| formula | symmetry | method | valence-band split-off energy [eV] | VB spin splitting [meV] | valence-band linear Rashba/Dresselhaus spin-splitting coefficient [eV Å] | CB spin splitting [meV] | conduction-band spin-splitting coefficient α [eV Å] |
|---|---|---|---|---|---|---|---|
| stannite Cu2HgSiTe4 | - | r²SCAN with spin–orbit coupling | 0.52 | 2 | 0.19 | 36 | 0.97 |
| FrCl | Fm-3m | r²SCAN with spin–orbit coupling | 0.46 | 0.00 | 0.00 | 0.00 | 0.00 |
| ZnGa2TeSe3 | P1 | r²SCAN with spin–orbit coupling | 0.52 | 0.00 | 0.12 | 0.00 | 0.20 |
| Zn2AuGaTe4 | I-42m | r²SCAN with spin–orbit coupling | 0.61 | 0.00 | 0.08 | 0.00 | 0.34 |